Computed values

cesium metaphosphate in Pnma by r²SCAN (remark: has imaginary modes) → high-frequency dielectric constant 2.32, refr. index 1.52, n$_{max}$ − n$_{min}$ 0.012, electronic zero-frequency reflectivity R(0) 0.043, electronic dipole polarizability 7.21 Å³ per formula unit, max. polar LO freq. 1308 cm-1
SrBi$_2$F$_{11}$ in Ibam by r²SCAN → mean Bader basin volume V$_{Bader}$ of Sr 16.5 Å^3, mean Bader basin volume V$_{Bader}$ of Bi 12.7 Å^3, mean Bader basin volume V$_{Bader}$ of F 15.8 Å^3